Calculated properties

| Compound | Symmetry | Method | Result |
|---|---|---|---|
| orthorhombic ordered Si0.5Ge0.5N | Pmn2_1, no. 31 | PET-OMat-S (machine-learned potential) | cell volume V (8 atoms) 111.1 Å³; volume per atom 13.89 Å³ |
| NiZn2Al6 | P-62m | OFR2 | cell volume V 133.4 Å³; number of formula units Z 1 |
| hexagonal Hf5AlSn3 | P6_3/mcm, no. 193 | DFT-r2SCAN | cell volume V (Z = 2) 373.7 Å³ |
| KNp4O12 | Im-3m | DFT-r2SCAN | cell volume V 570.2 Å³; number of atoms in the cell 34 |
| cubic lithium iron(III) oxide | Fd-3m, no. 227 | r²SCAN+U | cell volume V (Z = 16) 584.3 Å³ |
| tetragonal Ba2Pt4ZnIn3 | P-4m2, no. 115 | DFT-r2SCAN | cell volume V 237.7 Å³; number of formula units Z 1 |
| Ti3NiS6 | R-3 | PET-OMAD-S (machine-learned potential) | cell volume V (hexagonal axes) 480.8 Å³; number of atoms in the cell 30 |
| RuCuAl | F-43m | DFT-PBEsol | cell volume V 176.1 Å³; number of formula units Z 4; volume per atom 14.68 Å³ |
| rhombohedral Nb2CoNiSi2 | R-3m, no. 166 | DFT-PBEsol | cell volume V (hexagonal axes, 18 atoms) 271.2 Å³; volume per atom 15.06 Å³ |
| monoclinic NaLiNb2N4 | P2/m, no. 10 | MACE-MPA-0 (machine-learned potential) | cell volume V 93.18 Å³; number of formula units Z 1 |
| cubic niobium trialuminide | Pm-3m, no. 221 | DFT-r2SCAN | cell volume V 62.55 Å³; number of formula units Z 1 |
| trigonal TiRhZn | P-3m1, no. 164 | DFT-r2SCAN | cell volume V (6 atoms) 86.50 Å³; volume per atom 14.42 Å³ |